Calculated properties

crystal & symmetry & theory & result \\
\hline
RbAlO2 & I-42d & r²SCAN & volume of the unit cell 247.4 Å³; number of atoms in the cell 16 \\
LaYSbO4I & I4/mmm & HSE & volume of the unit cell (Z = 4) 586.3 Å³ \\